Ni₂Si₀.₇₅Fe₀.₂₅O₄ [No. 227], disordered solid solution / r2SCAN+U / mean atomic volume: 9.5 Å3/atom
MgAl3O [P4/nmm] / r2SCAN / mean atomic volume: 13.7 Å3/atom